{"compound": "ZnNiSb2F16", "space_group": "P-1", "method": "r²SCAN+rVV10", "unit cell volume [Å³]": 289.0, "number of atoms in the cell": 20}